First-principles data

Task: estimate the r²SCANh result for Ag₇CuCd₁₆Al₈S₃₂ (I4̄2m).
Answer: magnetic moment 0.00 μB/formula unit

Task: estimate the r2SCAN result for YThB₂N₂ (C2/m).
Answer: magnetic moment 0.00 μB/formula unit

Q: What does r2SCAN give for BiThTe (P4/nmm)?
A: The magnetic moment is 0.00 μB per formula unit.

Task: estimate the HSE06 result for ZnBeTe₂ (P4̄m2).
Answer: net moment 0.00 μB/formula unit